Simulation summary

[r2SCAN] SmNiGe (Pnma): E_form = -0.78 eV atom⁻¹
[r2SCAN] Mg2Si2As3P (C2): E_form = -0.45 eV atom⁻¹
[rVV10] Cr5Fe3 (Cmmm) (remark: doubtful: it includes the strain energy of another functional's geometry): E_form = 0.10 eV atom⁻¹
[r2SCAN] Ti3CS (P63mc): E_form = -1.07 eV atom⁻¹